Calculated properties

We ran HSE06 on Na2CuAs [Cmcm] and found that its unit-cell volume is 338.7 Å³ and its number of atoms in the cell is 16. We ran optB88-vdW on orthorhombic lead dibromide and found that its unit-cell volume (Z = 4) is 372.2 Å³. We ran HSE06 on LaIrCoO6 [P312] and found that its volume of the conventional unit cell (Z = 1) is 114.0 Å³. We ran r2SCAN on ScNiRuIn [F-43m] and found that its volume of the conventional unit cell (Z = 4) is 252.0 Å³. When NaCd2AlS4 [I-42m] is calculated with rSCAN, the conventional cell volume is 382.3 Å³ and the number of formula units Z is 2. We ran r2SCAN on MgHg2Te3 [P3m1] and found that its cell volume (6 atoms) is 209.4 Å³ and its volume per atom is 34.91 Å³. We ran r2SCAN+D3(BJ) on RbLiI2 [Cmcm] and found that its volume of the conventional unit cell is 621.3 Å³ and its number of formula units Z is 4. When Be2B9N9 [R3m] is calculated with r2SCAN, the unit cell volume (hexagonal axes) is 382.2 Å³ and the number of formula units Z is 3. When Pb3CdSn2Te6 [Amm2] is calculated with HISS, the volume of the unit cell (24 atoms) is 783.2 Å³. We ran r2SCAN on TaCu2Zn3 [P4/mmm] and found that its cell volume V is 81.10 Å³ and its number of atoms in the cell is 6. We ran optB86b-vdW on ordered GeSe0.5S0.5 [R3m] and found that its conventional cell volume (hexagonal axes) is 259.6 Å³, its number of atoms in the cell is 12 and its volume per atom is 21.63 Å³. When Cr4Al [I4/m] is calculated with r2SCAN, the volume of the conventional unit cell is 131.8 Å³ and the number of atoms in the cell is 10. When KNbSe2 [P63/mmc] is calculated with BEEF-vdW, the cell volume is 189.2 Å³ and the number of formula units Z is 2. We ran r2SCAN on Ba2Sb [I422] and found that its cell volume (Z = 10) is 1320 Å³. We ran r2SCAN on cubic NpPd3 and found that its volume of the unit cell (Z = 1) is 70.24 Å³ and its volume per atom is 17.56 Å³. We ran r2SCAN on SrY2S2F4 [I4/mmm] and found that its unit cell volume (Z = 2) is 290.0 Å³. We ran vdW-DF3-opt2 on HfSnPtS6 [P3m1] and found that its conventional cell volume is 189.6 Å³ and its number of formula units Z is 1. When Ti6Ga2C5 [P-3m1] is calculated with r2SCAN, the cell volume V is 155.6 Å³, the number of atoms in the cell is 13 and the volume per atom is 11.97 Å³. We ran r2SCAN on stannite-type silver zinc tin sulfide and found that its volume of the conventional unit cell is 366.6 Å³ and its number of atoms in the cell is 16. We ran r2SCAN+rVV10 on Sr3SnSe2S2 [P4mm] and found that its cell volume V (8 atoms) is 227.1 Å³. When Ba4Ge3O10 [I4/mmm] is calculated with rigid-ion Morse (force field), the unit-cell volume is 444.9 Å³, the number of atoms in the cell is 34 and the volume per atom is 13.09 Å³. When MgRh3 [I4/mmm] is calculated with r2SCAN, the unit cell volume is 113.2 Å³ and the number of atoms in the cell is 8. We ran LDA on OsOI2 [Immm] and found that its conventional cell volume (8 atoms) is 184.5 Å³. We ran PBEsol on AgS [C2/c] and found that its unit cell volume (8 atoms) is 152.0 Å³.